Computed values

r2SCAN+D3(BJ) predicts that Mo3 Si2 (P4/mbm, No. 127) has a cell volume V (10 atoms) of 140.3 Å³.

r2SCAN gives Cu1 Mg3 Si2 Y3 (P6̄2m, No. 189) a cell volume V of 191.0 Å³ and a number of formula units Z of 1.

GFN1-xTB (tight binding) gives Mo1 Nb1 S8 W2 (Pmm2, No. 25) a cell volume V of 203.9 Å³, a number of atoms in the cell of 12 and a volume per atom of 16.99 Å³.

r2SCAN gives Au2 Pt1 Zn7 (P3m1, No. 156) a cell volume V (Z = 1) of 165.7 Å³.

r2SCAN+rVV10 predicts that LaTe (Pm-3m) has a cell volume V of 60.98 Å³ and a number of formula units Z of 1.

MACE-MPA-0 (machine-learned potential) predicts that Ir1 Sc1 Y1 Zn1 (F4̄3m, No. 216) has a cell volume V (16 atoms) of 311.8 Å³.

r2SCAN gives ordered In₁.₅Ga₀.₅O₃ (R3̄, No. 148) a cell volume V (hexagonal axes, 60 atoms) of 732.0 Å³.

r2SCAN gives C1 Ta1 V2 (C2/m, No. 12) a cell volume V of 203.8 Å³, a number of atoms in the cell of 16 and a volume per atom of 12.74 Å³.

r2SCAN gives Ag1 Fe1 Se2 (Ibam, No. 72) a cell volume V of 376.6 Å³ and a number of formula units Z of 4.

PBEsol predicts that Cu2 Ni1 Se2 Si1 Te2 (C2, No. 5) has a cell volume V (Z = 2) of 351.0 Å³.

r2SCAN+rVV10 gives C₉H₆O₂ (P1̄, No. 2) a cell volume V (Z = 2) of 330.8 Å³ and a volume per atom of 9.730 Å³.

r2SCAN+rVV10 gives ordered Ga₀.₅Al₀.₅N (P3m1, No. 156) a cell volume V (4 atoms) of 43.36 Å³.

r2SCAN predicts that Ni1 Pd1 Pt2 Sc4 (R3̄m, No. 166) has a cell volume V (hexagonal axes, Z = 3) of 415.4 Å³.

MACE-MPA-0 (machine-learned potential) predicts that As1 Ga1 In2 P2 (I4̄m2, No. 119) has a cell volume V (12 atoms) of 306.9 Å³.

LDA predicts that Se2 Sn1 (R3̄m, No. 166) (remark: doubtful: it relaxed to a cell whose proportions differ from the given one's by over 8%) has a cell volume V (hexagonal axes) of 226.5 Å³, a number of formula units Z of 3 and a volume per atom of 25.16 Å³.

HSE06 gives Al3 Cu3 Nb1 Ni3 Ti2 (Imm2, No. 44) a cell volume V of 315.3 Å³ and a number of formula units Z of 2.

r2SCAN gives Hg4BeSe2Te3 (R3m) a cell volume V (hexagonal axes) of 921.1 Å³ and a number of formula units Z of 3.

Stillinger-Weber (force field) gives Hg2 S2 Se1 Te3 Zn4 (Cm, No. 8) a cell volume V (Z = 2) of 624.3 Å³.

r2SCAN gives Nb3N5 (Cmcm) a cell volume V (32 atoms) of 411.2 Å³.

PBE predicts that N2 V1 W1 (P3m1, No. 156) has a cell volume V of 45.66 Å³ and a number of formula units Z of 1.

r2SCAN+rVV10 predicts that PdThS3 (Pnma) has a cell volume V (Z = 4) of 413.6 Å³.

LDA predicts that Al3 As1 In1 P1 Sb2 (Cm, No. 8) has a cell volume V of 412.0 Å³, a number of formula units Z of 2 and a volume per atom of 25.75 Å³.

r2SCAN predicts that NaMgF3 (P4/mbm) has a cell volume V of 113.4 Å³ and a number of atoms in the cell of 10.

PBE+D4 gives O1 Sb2 Se2 (P4/nmm, No. 129) a cell volume V of 221.3 Å³ and a number of atoms in the cell of 10.

LDA predicts that Si1 Ti1 V1 (P4/nmm, No. 129) has a cell volume V (6 atoms) of 82.55 Å³.

PET-OMat-S (machine-learned potential) gives C1 Hf1 N3 Ti3 (R3m, No. 160) a cell volume V (hexagonal axes) of 248.1 Å³ and a number of formula units Z of 3.

r2SCAN gives Ba1 O6 Ru2 (P3̄1m, No. 162) a cell volume V of 134.4 Å³ and a number of atoms in the cell of 9.

GFN1-xTB (tight binding) gives AlGaAs2 (P3m1) a cell volume V (8 atoms) of 182.5 Å³.

PET-MAD-S 1.6 (machine-learned potential) predicts that Sr2PtO4 (Imma) has a cell volume V of 447.3 Å³ and a number of formula units Z of 4.

PET-OMAD-S (machine-learned potential) predicts that C5 Hf3 N1 W3 (P31m, No. 157) has a cell volume V (12 atoms) of 135.3 Å³.

PBEsol gives RuWN (P4/nmm) a cell volume V of 68.24 Å³ and a number of formula units Z of 2.

r2SCAN gives Mo2Ga2C (P63/mmc) a cell volume V of 144.5 Å³ and a number of atoms in the cell of 10.